crystal & space group & system & functional & remark & result \\
\hline
NbMoC & Fdd2, orthorhombic & - & anisotropic Eliashberg theory in r2SCAN & - & superconducting temperature by anisotropic Eliashberg theory in r2SCAN, with any correction for spin-orbit coupling 1.4 K \\
MgCo$_4$Ga$_{11}$ & P2/m, monoclinic & - & r2SCAN & - & calculated band gap 0.00 eV \\
ordered Hf$_{0.5}$Zr$_{0.5}$O$_2$ & Cmmm, orthorhombic & p-type conduction & HSE06 + SOC & - & highest power factor over relaxation time (300 K) 5.7 ×10¹⁰ W/(m K² s); highest power factor over relaxation time (600 K) 15 ×10¹⁰ W/(m K² s); highest power factor over relaxation time (900 K) 31 ×10¹⁰ W/(m K² s) \\
Al$_{40}$O$_{60}$ glass & - & substitutional Zr impurity at the Al site, mean over sites & HSE06 & this method missed its lab check; a learned potential made the glass; often inside a band & vertical level above valence band (charge +1 to 0) 5.68 eV; vertical level below conduction band (charge +1 to 0) -0.23 eV \\